Calculated properties

Formula; Space group; Method; Remark; Magnetic moment per formula unit [μB]
Cu2NCl; P-6m2; r2SCAN+D3(BJ); another spin order may be lower; 0.92
MnFe2Ni; #123; DFT (LDA); doubtful; 2.17
TlNpSnBr6; #163; r2SCAN+U; -; 4.00
VW3Se6Te2; #187; HSE06+D3(BJ); another spin order may be lower; 1.00
Mn2IrCo2AuAl2; P-4m2; DFT-PBEsol; another spin order may be lower; 9.21
Mn3Rh; #115; BEEF-vdW; -; 0.00
Fe2PdNi5; #55; DFT-r2SCAN; another spin order may be lower; 10.10
monoclinic Li2TiO3; -; DFT-r2SCAN; -; 0.00